sodium copper neptunium telluride (NaCuNpTe3) (space group Cmcm); r2SCAN+rVV10 shifted to the HSE06 gap; computed absorption onset relative to the band gap 0.30 eV; direct absorption edge (α = 10 μm⁻¹) 1.61 eV; direct optical absorption coefficient α at λ = 589 nm 26 per μm; theoretical maximum power conversion efficiency of a 0.5 μm thick solar cell from direct absorption 25.1 %